DFT results

compound	space group	method	T_c (anisotropic Eliashberg + SOC) [K]
RaAgAu intermetallic	P6̄m2, #187	anisotropic Eliashberg theory in PBEsol, with spin-orbit coupling	0.0